At the DFT-r2SCAN level, SrLaAu2 [P4/mmm] shows a hull distance of 56 meV per atom, an atomization energy per atom of 3.95 eV atom⁻¹, an electronic DOS g(EF) of 0.78 per eV per atom, a Sommerfeld constant without mass enhancement of 7.40 mJ/(mol K²), a crystallographic density Dx of 9.56 g/cm^3 and a ΔHf (incl. SOC) of -0.812 eV atom⁻¹.
According to r2SCAN+rVV10, amorphous Ge–Si–Se (5 at.% Ge, 14 at.% Si and 81 at.% Se) (remark: a learned potential made the glass) has a lattice vibrational entropy at 300 K of 4.80 k_B per atom and a zero point energy EZP of 31.6 meV per atom.
According to PBEsol+DMFT, a sheet of TiVSn2S8 [P2/m] (1 layer) has a Sommerfeld coefficient γ of 39.32 mJ/(mol K²).
At the DFT-r2SCAN level, Ti3Zn2Al2 [Cmmm] shows a hull distance of 13 meV per atom, an atomization energy per atom of 3.82 eV atom⁻¹, an electronic DOS g(EF) of 0.52 per eV per atom, a Sommerfeld constant without mass enhancement of 8.61 mJ/(mol K²) and a crystallographic density Dx of 5.01 g/cm^3.
According to DFT-r2SCAN, HoNi4Cd [F-43m] has a hull distance of 0.0 meV per atom, an electronic DOS g(EF) of 0.52 per eV per atom, a Sommerfeld constant without mass enhancement of 7.32 mJ/(mol K²), a crystallographic density Dx of 10.18 g/cm^3 and a total magnetic moment μ_tot excluding 4f electrons of 0.60 μB per formula unit.
At the harmonic phonons (r2SCAN+U, with PBEsol+U's Born charges) level, Fe2O3 [C2/m] (element: Fe) shows a ratio of upper to lower edge of the lowest phonon band gap (r2SCAN+U, 1 if no gap) of 1, a zero-point energy (r2SCAN+U) of 67.6 meV per atom, a vibrational contribution to the entropy at T = 298 K from r2SCAN with a Hubbard U correction of 94.5 J/(mol K), a CV at 298 K (harmonic, r²SCAN+U) of 94.5 J/(mol K), a r2SCAN+U iron phonon band center of 260 cm^-1 and a ⟨F⟩_Fe (r2SCAN+U) of 292 N/m. As measured, Fe2O3 (haematite, R-3c) has a heat capacity of 103.85 J/(mol K) (298 K). As measured, Fe2O3 (hematite, R-3c) has a standard entropy of 90 J/(mol K) (298 K).
According to DFT-r2SCAN, NiPd2Cu2 [C2/m] has a hull distance of 67 meV per atom, an atomization energy per atom of 4.16 eV atom⁻¹, an electronic DOS g(EF) of 0.57 per eV per atom, a Sommerfeld constant without mass enhancement of 6.70 mJ/(mol K²) and a crystallographic density Dx of 10.34 g/cm^3.
According to DFT-r2SCAN, Sr4RhCu3 [Pmm2] has a hull distance of 43 meV per atom, an atomization energy per atom of 3.14 eV atom⁻¹, an electronic DOS g(EF) of 0.57 per eV per atom, a Sommerfeld constant without mass enhancement of 10.72 mJ/(mol K²) and a crystallographic density Dx of 4.85 g/cm^3.